Simulation summary

Crystal & Space group & Case & Method & Remark & Result & measured \\
\hline
CuPdTe$_{4}$ & P2/m & - & r2SCAN+rVV10 & - & density of states at the Fermi level 0.56 per eV per atom & - \\
Hf$_{5}$Al & Cmmm & - & DFT-r2SCAN & - & Hf 5d partial density of states at the Fermi level per eV per Hf atom 1.00; Al 3p partial density of states at the Fermi level per eV per Al atom 0.21 & - \\
Na$_{3}$BP$_{2}$ & P2$_{1}$/c & Na-site Ni, Wyckoff position 4e (0.26, 0.71, 0.18), at the chemical potential limit most favorable to the defect & r2SCAN with HSE06 band edges & - & E$_{form}$ (E$_{F}$ at midgap) 1.98 eV & - \\
PbBi$_{4}$Te$_{7}$ & P$\bar{3}$m1 & - & DFT-HSE06 & - & calculated E$_{g}$^dir 0.74 eV & band gap 0.2 eV \\
Ba$_{2}$ZrNbO$_{6}$ & P4/mmm & (1+1) SL & SCAN+rVV10 & - & heat of formation -3.47 eV per atom & - \\
Li$_{5}$Ba$_{4}$B$_{30}$ & P4/m & - & DFT-r2SCAN & - & calculated energy gap 0.00 eV & - \\
K$_{3}$Al$_{2}$Sb$_{3}$ & Cmcm & - & r2SCAN+rVV10 & - & nearest-neighbour bond length d(Al–Sb) 2.65 angstrom; nearest-neighbour bond length d(K–Sb) 3.41 angstrom & - \\
C$_{5}$H$_{8}$NO$_{8}$PSr$_{2}$ & P$\bar{1}$ & - & r2SCAN+rVV10 & - & electron effective mass m* 4.10 m_0 & - \\
La$_{2}$ScTaO$_{7}$ & Imma & hole-type charge carriers & HSE06 + SOC & - & Seebeck coefficient at 600 K and a carrier concentration of 1e+18 cm⁻³ 726 μV/K; Seebeck coefficient at 600 K and a carrier concentration of 1e+19 cm⁻³ 528 μV/K; Seebeck coefficient at 600 K and a carrier concentration of 1e+20 cm⁻³ 332 μV/K; Seebeck coefficient at 600 K and a carrier concentration of 1e+21 cm⁻³ 149 μV/K & - \\
hexagonal C (0001)/AgCd$_{2}$GaS$_{4}$ (100) & - & - & r2SCAN+rVV10 & - & minimum distance across the interface d$_{min}$ 3.19 angstrom; dipole-induced potential shift at the interface -0.30 eV & - \\
HfNiP & Pnma & - & DFT-r2SCAN & - & single-crystal elastic constant C11 320 GPa; single-crystal elastic constant C12 146 GPa; single-crystal elastic constant C13 129 GPa; single-crystal elastic constant C22 331 GPa; single-crystal elastic constant C23 158 GPa; single-crystal elastic constant C33 304 GPa & - \\
Mg$_{2}$ZnSe$_{2}$S & Cmc2$_{1}$ & CB electrons & HSE06 + SOC & - & Seebeck coefficient at 300 K and a carrier concentration of 1e+18 cm⁻³ -292 μV/K; Seebeck coefficient at 300 K and a carrier concentration of 1e+19 cm⁻³ -119 μV/K; Seebeck coefficient at 300 K and a carrier concentration of 1e+20 cm⁻³ -31 μV/K & - \\
LiAgI$_{2}$ & P3m1 & - & r2SCAN+rVV10 & - & E$_{hull}$ 15 meV/atom; atomization energy per atom 2.73 eV per atom; calculated density 4.59 g cm⁻³; formation energy with SOC -0.787 eV per atom & - \\
ordered In$_{0.75}$Ga$_{0.25}$Se$_{0.5}$S$_{0.5}$ & Cm & at 3 GPa & r2SCAN+D3(BJ) & - & distance from Se to its farthest first-shell neighbor 2.694 angstrom; ΔV/V -9.998 % & - \\
Mg$_{4}$Cu$_{2}$Ga$_{3}$ & C2/m & - & DFT-r2SCAN & - & nearest-neighbour bond length d(Cu–Ga) 2.51 angstrom; nearest-neighbour bond length d(Mg–Cu) 2.67 angstrom & - \\
3R-NbS$_{2}$ & - & - & r2SCAN+D3(BJ) & - & calculated density 4.471 g cm⁻³; ⟨d$_{NN}$⟩ 2.472 angstrom; lattice constant a 3.333 angstrom; c-axis length 18.19 angstrom; average bond length from S to its 3 closest atoms 2.472 angstrom & density 4.4 g/cm³ (rhombohedral, 298 K), a = 3.33, c = 17.91 Å (rhombohedral) \\
AgScSnS$_{3}$ & Pnma & - & DFT-r2SCAN & - & electric field gradient (EFG) V$_{zz}$ at silver nuclei -14.8 ×10²¹ V/m²; quadrupole asymmetry parameter for silver 0.12; electric field gradient (EFG) V$_{zz}$ at scandium nuclei -2.96 ×10²¹ V/m²; quadrupole asymmetry parameter for scandium 0.84; abs(C$_{Q}$) for Sc 15.7 MHz; highest zero-field quadrupole resonance frequency of the Sc nuclei 3.12 MHz & - \\
BaCaPb & P4/nmm & - & HISS & - & calculated energy gap 0.71 eV & - \\
CS$_{2}$ & P4$_{2}$/mnm & - & r2SCAN+D3(BJ) & doubtful & electron effective mass m* 1.51 m_0 & - \\
LaY$_{3}$Al$_{8}$ & P3m1 & - & DFT-r2SCAN & - & number of electrons in occupied 3p states per Al atom 2.2; occupied Al 3p band centre relative to E$_{F}$ -3.00 eV & - \\
K3HgZn2F9 & P-3m1 & - & r2SCAN + SOC & - & spin splitting of the valence band 0.00 meV; spin-splitting parameter α of the valence band 0.00 eV Å; spin splitting of the conduction band 0.00 meV; spin-splitting parameter α of the conduction band 0.00 eV Å & - \\
NbPd$_{4}$Al$_{5}$ & P4/mmm & - & DFT-r2SCAN & - & mean Nb Bader volume 18.9 Å³; mean Pd Bader volume 21.8 Å³; mean Al Bader volume 8.1 Å³ & - \\
Fe$_{2}$Co$_{5}$Ni & I4/mmm & - & DFT-r2SCAN & - & wavelength of the reflectance dip 420 nm; R at the reflectance dip 54 % & - \\
amorphous C (ρ = 2.3 g/cm³) & - & - & r2SCAN+rVV10 & a learned potential made the glass; this method failed its lab check; its conductivities tend to be low & vibrational thermal conductivity at 600 K in the Allen–Feldman model 3.04 W/m·K & - \\